Calculated properties

Compound & Symmetry & Method & Remark & Result \\
\hline
a-Si$_{0.73}$H$_{0.27}$ (ρ = 1.958 g/cm³) & - & r2SCAN+rVV10 & a learned potential made the glass & vibrational contribution to the entropy at room temperature 2.06 k_B per atom; zero-point vibrational energy 98.6 meV atom⁻¹ \\
TaCoNi2 & I4/mmm & DFT-r2SCAN & - & ΔE$_{hull}$ 39 meV atom⁻¹; cohesive energy of the solid 5.73 eV atom⁻¹; N(E$_F$) 0.40 per eV per atom; band value of the electronic specific heat coefficient 3.76 mJ/(mol K²); density ρ 12.29 g/cm^3; formation energy E$_f$ calculated with spin–orbit coupling (SOC) -0.234 eV atom⁻¹ \\
VMo$_2$S$_4$Se$_2$ & P3m1, trigonal & PBEsol+DMFT & - & electronic specific-heat coefficient γ 13.581 mJ/(mol K²) \\
amorphous Zn31Al30In26Ga13 oxide & - & r2SCAN+rVV10 & a learned potential made the glass & vibrational contribution to the entropy at room temperature 2.36 k_B per atom; zero-point vibrational energy 70.6 meV atom⁻¹ \\
NiRh4Ge2 & R-3m & DFT-r2SCAN & - & ΔE$_{hull}$ 5 meV atom⁻¹; cohesive energy of the solid 5.28 eV atom⁻¹; N(E$_F$) 0.47 per eV per atom; band value of the electronic specific heat coefficient 7.77 mJ/(mol K²); density ρ 10.34 g/cm^3 \\
AgPdO(PO4) & P-1 & DFT-r2SCAN & - & S$_{vib}$(50 K) 16.8 J/(mol K); S$_{vib}$(100 K) 49.6 J/(mol K); S$_{vib}$(200 K) 112.0 J/(mol K); S$_{vib}$(298 K) 163.2 J/(mol K); S$_{vib}$(600 K) 276.8 J/(mol K); S$_{vib}$(1000 K) 372.0 J/(mol K) \\
Pd$_4$Mn$_3$Mg & Fmmm, orthorhombic & DFT-r2SCAN & - & ΔE$_{hull}$ 21 meV atom⁻¹; cohesive energy of the solid 4.04 eV atom⁻¹; N(E$_F$) 0.17 per eV per atom; band value of the electronic specific heat coefficient 3.20 mJ/(mol K²); density ρ 8.52 g/cm^3 \\
In$_8$Ni$_3$Mg$_4$ & P$\bar{4}$m2, tetragonal & DFT-r2SCAN & - & ΔE$_{hull}$ 77 meV atom⁻¹; cohesive energy of the solid 2.77 eV atom⁻¹; N(E$_F$) 0.45 per eV per atom; band value of the electronic specific heat coefficient 15.9 mJ/(mol K²); density ρ 6.42 g/cm^3 \\